r2SCAN with spin–orbit coupling gives electrons in Ga5As3S3 (space group Pmm2) a Seebeck coefficient at 600 K and a carrier concentration of 1e+18 cm⁻³ of -400 uV/K, a Seebeck coefficient at 600 K and a carrier concentration of 1e+19 cm⁻³ of -222 uV/K and a Seebeck coefficient at 600 K and a carrier concentration of 1e+20 cm⁻³ of -103 uV/K.
r2SCAN with spin–orbit coupling gives electrons in β-NaFeO2-type LiGaS2 a Seebeck coefficient at 600 K and a carrier concentration of 1e+18 cm⁻³ of -592 uV/K, a Seebeck coefficient at 600 K and a carrier concentration of 1e+19 cm⁻³ of -400 uV/K, a Seebeck coefficient at 600 K and a carrier concentration of 1e+20 cm⁻³ of -246 uV/K and a Seebeck coefficient at 600 K and a carrier concentration of 1e+21 cm⁻³ of -127 uV/K.
HSE06 with spin–orbit coupling predicts that holes in BeO (space group P42/mnm) has a Seebeck coefficient at 600 K and a carrier concentration of 1e+18 cm⁻³ of 740 uV/K, a Seebeck coefficient at 600 K and a carrier concentration of 1e+19 cm⁻³ of 542 uV/K, a Seebeck coefficient at 600 K and a carrier concentration of 1e+20 cm⁻³ of 346 uV/K and a Seebeck coefficient at 600 K and a carrier concentration of 1e+21 cm⁻³ of 163 uV/K.
HSE06 with spin–orbit coupling gives electrons in Be2(BO3)(OH)·H2O (space group P1) a Seebeck coefficient at 600 K and a carrier concentration of 1e+18 cm⁻³ of -504 uV/K, a Seebeck coefficient at 600 K and a carrier concentration of 1e+19 cm⁻³ of -308 uV/K and a Seebeck coefficient at 600 K and a carrier concentration of 1e+20 cm⁻³ of -132 uV/K.